[HSE06+D3] triclinic Zn2C8O8N12H20ICl3 (No. 1): magnetic moment per formula unit = 0.00 μB
[r2SCAN+rVV10] rhombohedral MgSnTe2 (No. 166): magnetic moment per formula unit = 0.00 μB
[r2SCAN] cubic TaRe (No. 227): magnetic moment per formula unit = 0.00 μB
[r2SCAN] BaIrGe2P (I4mm): magnetic moment per formula unit = 0.00 μB